Simulation summary

Compound; Symmetry; Functional; Result
Cu3Fe4AmO12; Im-3; r2SCAN+U; states at Fermi level with spin-orbit coupling 0.33 per eV per atom
Sc₃TaAl₈; R3m; DFT (r2SCAN); "states at Fermi level with spin-orbit coupling 0.38 per eV per atom; cohesive energy with spin-orbit coupling 4.48 eV/atom"
La2AuSi; Amm2; DFT (r2SCAN); states at Fermi level with spin-orbit coupling 0.82 per eV per atom
Ca₃PtIn₅; P6̄2m; DFT (r2SCAN); states at Fermi level with spin-orbit coupling 0.36 per eV per atom
SrCaAu₂As₂; P3̄m1; DFT (r2SCAN); states at Fermi level with spin-orbit coupling 0.03 per eV per atom
HfV₃C₂As₂; P3m1; DFT (r2SCAN); states at Fermi level with spin-orbit coupling 0.31 per eV per atom
PtTi6N4; Cmcm; DFT (r2SCAN); "states at Fermi level with spin-orbit coupling 0.45 per eV per atom; cohesive energy with spin-orbit coupling 6.40 eV/atom"
Ta3V8Mo; P3m1; DFT (r2SCAN); states at Fermi level with spin-orbit coupling 0.57 per eV per atom
Sc3Zr3MnTe2; P-62m; DFT (r2SCAN); states at Fermi level with spin-orbit coupling 0.63 per eV per atom
Y₅Pt₆; Cmmm; DFT (r2SCAN); "states at Fermi level with spin-orbit coupling 0.64 per eV per atom; cohesive energy with spin-orbit coupling 5.89 eV/atom"
Ba₂Cu₃Au; Fmmm; DFT (r2SCAN); states at Fermi level with spin-orbit coupling 0.39 per eV per atom
Y₃Mg₇Ir₄; C2/m; DFT (r2SCAN); "states at Fermi level with spin-orbit coupling 0.43 per eV per atom; cohesive energy with spin-orbit coupling 4.02 eV/atom"